Calculated properties

We ran PBE+D3(BJ) on TiPI (P3m1) and found that its cell volume V is 68.58 Å³, its number of formula units Z is 1 and its volume per atom is 22.86 Å³.
When Sr2MgIrO6 (I4/m) is calculated with r2SCAN meta-GGA, the cell volume V is 244.8 Å³ and the number of atoms in the cell is 20.
We ran DFT (PBEsol) on SrCaMgAsSb (Cmc21) and found that its cell volume V (Z = 4) is 573.5 Å³ and its volume per atom is 28.68 Å³.
We ran rVV10 on ScBrI2 (Cm) and found that its cell volume V (8 atoms) is 329.8 Å³.
When CaSiSeO6 (P312) is calculated with MACE-MPA-0 (machine-learned potential), the cell volume V (Z = 1) is 103.1 Å³ and the volume per atom is 11.45 Å³.
We ran r2SCAN+D4 on Cs3AuO (P63/mmc) and found that its cell volume V is 370.7 Å³, its number of atoms in the cell is 10 and its volume per atom is 37.07 Å³.
We ran r2SCAN meta-GGA on RbPaN2 (R-3m) and found that its cell volume V (hexagonal axes) is 227.0 Å³ and its number of atoms in the cell is 12.
We ran DFT (PBE) on β-GaAlO3 (C2/m) and found that its cell volume V is 208.4 Å³ and its number of atoms in the cell is 20.
When TmMo2SbO9 (C2/c) is calculated with r2SCAN meta-GGA, the cell volume V (Z = 8) is 1577 Å³ and the volume per atom is 15.16 Å³.
When Mg2P (Fm-3m) is calculated with DFT (PBEsol), the cell volume V is 241.4 Å³, the number of atoms in the cell is 12 and the volume per atom is 20.12 Å³.
We ran r2SCAN meta-GGA on Ba3HfRe2O9 (P-3m1) and found that its cell volume V (15 atoms) is 204.5 Å³.
We ran r2SCAN meta-GGA on vacancy-ordered double perovskite Rb2SnBr6 and found that its cell volume V is 1243 Å³ and its number of formula units Z is 4.
We ran DFT (PBEsol) on Al8P4As3Sb (P3m1) and found that its cell volume V is 357.8 Å³ and its number of formula units Z is 1.
We ran r2SCAN meta-GGA on B2 AgCd and found that its cell volume V is 37.42 Å³, its number of formula units Z is 1 and its volume per atom is 18.71 Å³.
We ran r2SCAN meta-GGA on ordered Ba0.5Sr0.5I0.5Cl1.5 (R3m) and found that its cell volume V (hexagonal axes) is 638.7 Å³ and its number of atoms in the cell is 18.
When Ga5N4P (R3m) is calculated with DFT (PBEsol), the cell volume V (hexagonal axes, Z = 3) is 386.5 Å³.
When Cu2CdZrTe4 (Aem2) is calculated with BEEF-vdW, the cell volume V is 1025 Å³ and the number of atoms in the cell is 32.
When Tb2CrN2S2 (I4/mmm) is calculated with r2SCAN meta-GGA, the cell volume V (Z = 2) is 212.8 Å³ and the volume per atom is 15.20 Å³.
When Li2CdI4 (C2/m) is calculated with PET-OMat-S (machine-learned potential), the cell volume V (Z = 2) is 499.9 Å³.
We ran revPBE+D3 on Tl2BiP2S7 (C2/c) (remark: D3 may have made this false; it relaxed far from the starting structure) and found that its cell volume V (96 atoms) is 2466 Å³.
We ran DFT (PBEsol) on Sr4MgTi3O10 (I4/mmm) and found that its cell volume V is 462.2 Å³ and its number of formula units Z is 2.
We ran r2SCAN meta-GGA on Nb2VS4 (Pnnm) and found that its cell volume V is 241.8 Å³ and its number of atoms in the cell is 14.
When CoBe4 (I4/m) is calculated with OFR2, the cell volume V (Z = 2) is 81.40 Å³.
When Zr4Rh4Bi3Sb (P-43m) is calculated with r2SCAN meta-GGA, the cell volume V (12 atoms) is 259.5 Å³ and the volume per atom is 21.63 Å³.